Simulation summary

compound  symmetry  method  remark  result
ZnGa₄As₄S  No. 160  HSE06 with spin–orbit coupling  -  undoped Seebeck coefficient (a, 900 K) -457 μV/K; undoped Seebeck coefficient (c, 900 K) -835 μV/K
rubidium uranium sulfide (Rb₅US₆)  No. 12  r2SCAN+rVV10  -  formation energy -1.37 eV per atom
AgIn₂SbTe₂  No. 36  r2SCAN+rVV10 and r2SCAN  -  elastic constant (C44) 11.2 GPa; elastic constant (C55) 10.7 GPa; elastic constant (C66) 13.2 GPa
junction between PbHfₓSn₁₋ₓO₃ (x = 0.5) and PbSnO₃, (001) orientation, at the in-plane lattice constant of PbSnO₃  -  a dielectric-dependent hybrid with spin–orbit coupling  this method failed a lab check: barrier for electrons  electron barrier from the first layer into the second -0.792 eV